PBEsol gives V3Co [Pm-3n] (on the lattice of V3Ir) (remark: doubtful) a density of states N(E) averaged over approximately EF ± 0.2 eV of 0.821 states/eV per atom.